Calculated properties

We ran r2SCAN+rVV10 with HSE06 band edges on Ia3̄ Lu₂O₃(100) with a P4/nmm BiOF(001) overlayer and found that its conduction band offset of BiOF with respect to Lu₂O₃ is -1.57 eV.
When FePt₄CuGa₂ in P4/mmm is calculated with r2SCAN meta-GGA, the N(EF) with SOC is 0.37 per eV per atom.
When the point defect Li_{Zn} in Cu₂ZnSnSe₃S in P1 (in the growth that favours it most) is calculated with r2SCAN with HSE06 band edges, the E_form at the VBM (q = 0) is 0.61 eV and the E_form at the VBM (q = -1) is 0.65 eV.
We ran r2SCAN+rVV10 with HSE06 band edges on P4/nmm SnO(001) contacted by Cmcm CaAg(001) (remark: this method failed a lab check: a barrier's change between two metals on one substrate) and found that its electron barrier height is -0.223 eV and its hole barrier height is 0.465 eV.
We ran r2SCAN+rVV10 on Na₃LiTl₄Br₈ in R3̄m and found that its convex hull distance ΔE_hull is 37 meV/atom, its crystal binding energy relative to isolated atoms is 2.97 eV/atom, its calculated density is 5.36 g/cm3 and its DFT+SOC formation energy is -1.288 eV/atom.
We ran r2SCAN meta-GGA on Sc4NTe3 in Cmmm and found that its bulk modulus B is 76.4 GPa.
When CaB₂SiO₆ in R3̄ (-1% biaxial strain in the (11-20) plane) is calculated with DFT (PBEsol), the minimum optical phonon frequency ω_min at the Γ point (imaginary modes negative) is 194.7 cm^-1, the direction-averaged optical dielectric constant is 3.197 and the n∞ (orientational average) is 1.788.
When Cd₅SSe₄(100) in I4̄m2 (8.5 Å film) is calculated with DFT (PBEsol), the E_vac − E_CBM is 4.35 eV.
When FeCo5 in P-3m1 is calculated with r2SCAN meta-GGA, the calculated density is 8.73 g/cm3, the decomposition energy (negative if stable) is 9 meV/atom, the crystal binding energy relative to isolated atoms is 4.78 eV/atom and the density of states at the Fermi level is 0.76 per eV per atom.
We ran r2SCAN+rVV10 on Mg₃HgCl₈ in R3̄m and found that its mean Mg Bader volume is 5.5 Å3, its mean Hg Bader volume is 19.0 Å3 and its mean Cl Bader volume is 30.0 Å3.
We ran r2SCAN meta-GGA on Y₂FeAl₄Ge₂(101) in I4/mmm (terminated by Al over Ge) and found that its electron work function is 4.02 eV.
We ran HSE06 hybrid DFT on LiGa₆Si in Cmce and found that its calculated direct gap Eg^dir is 1.29 eV.
We ran r2SCAN meta-GGA on La2RuGa in P21/m and found that its occupation n_4s per Ga atom is 1.2, its occupied Ga 4s band centre relative to EF is -6.25 eV, its occupation n_4p per Ga atom is 2.0 and its occupied Ga 4p band centre relative to EF is -1.87 eV.
When CoPtAsO₆ in P3̄1c is calculated with r2SCAN+U, the shear modulus μ is 83 GPa and the E is 213 GPa.
When p-type carriers in Ba₃(PSe₄)(PO₄) in P1̄ is calculated with HSE06 + SOC, the 600 K Seebeck coefficient when doped to 1e+18 carriers per cubic centimeter is 576 μV K⁻¹, the 600 K Seebeck coefficient when doped to 1e+19 carriers per cubic centimeter is 378 μV K⁻¹, the 600 K Seebeck coefficient when doped to 1e+20 carriers per cubic centimeter is 182 μV K⁻¹ and the 600 K Seebeck coefficient when doped to 1e+21 carriers per cubic centimeter is 48 μV K⁻¹.
We ran HSE06 hybrid DFT on MgHg₂Cd₂Se₅ in I4̄m2 and found that its calculated direct gap Eg^dir is 0.97 eV and its calculated Eg^SOC is 0.86 eV.
We ran r2SCAN+rVV10 with HSE06 band edges on the point defect Si_{As} in Ba₃As₁₄ in P2₁/c (site 4e at 0.34 0.72 0.72, in the growth that favours it most) (remark: further charges may be stable) and found that its E_form at the VBM (q = +1) is 0.72 eV and its E_form at the VBM (q = -1) is 1.70 eV.
When MgZr(BO₃)₂ in R3̄ (at 600 K) is calculated with r2SCAN meta-GGA, the third-order force as a percentage of the second-order force for classical thermal displacements is 19, the 4ph percentage of the scattering rate of heat-carrying modes is 9 and the tunnelling contribution as a percentage of thermal conductivity is 11.
When TaNbZn in Cmmm is calculated with r2SCAN meta-GGA, the interband imaginary permittivity ε″ at 0.5 eV is 96, the interband imaginary permittivity ε″ at 0.75 eV is 57, the interband imaginary permittivity ε″ at 1 eV is 38, the interband imaginary permittivity ε″ at 1.25 eV is 31, the interband imaginary permittivity ε″ at 1.5 eV is 28 and the interband imaginary permittivity ε″ at 2 eV is 27.
When Ra₂CrN₃ in P1̄ is calculated with r2SCAN meta-GGA, the non-SOC r2SCAN band gap is 0.85 eV.
We ran r2SCAN with HSE06 band edges on the point defect V_{Mg} in Mg₂ZnSeS₂ in Cmc2₁ (in the growth that favours it most) and found that its formation energy (EF = Eg/2) is 1.69 eV.
We ran r2SCAN+U on CrMoO4Cl in C2/m and found that its nearest-neighbour Mo–O distance is 1.76 Å, its nearest-neighbour Cr–O distance is 1.96 Å and its nearest-neighbour Cr–Cl distance is 2.35 Å.
When GdCoH3 in Cmcm is calculated with r2SCAN meta-GGA, the convex hull distance ΔE_hull is 31 meV/atom, the crystal binding energy relative to isolated atoms is 3.66 eV/atom and the calculated density is 7.54 g/cm3.
When a neutral Sc-on-Sn antisite in Sc10Sn3Sb3 in P-62m (32-atom cell, from the pure elements) is calculated with r2SCAN+SOC (remark: doubtful: it includes the strain energy of another functional's geometry), the formation enthalpy is 3.17 eV.